DFT results

Q: What does HSE06 with spin-orbit coupling give for Cs3RbPb2Sn2 (C2)?
A: The band gap with spin-orbit coupling in HSE06 is 1.03 eV, the spin splitting at the valence edge in HSE06 is 0.000 meV, the linear coefficient of the valence edge's spin splitting in HSE06 is 0.09 eV Å, the share of Rashba's pattern in the valence edge's spins in HSE06 is 67 %, the share of the valence edge's spins on one axis in HSE06 is 60 % and the overall share of the valence edge's spins on one axis in HSE06 is 58 %.